[HSE] Ge4S7O in P1, no. 1: polycrystalline longitudinal sound velocity = 3.752 km s⁻¹, isotropic aggregate V_S = 2.354 km s⁻¹, Debye temperature from elastic wave velocities = 268.9 K